[r2SCAN] monoclinic Ba8Ag2Al in Cm: atomic volume = 50 Å^3/atom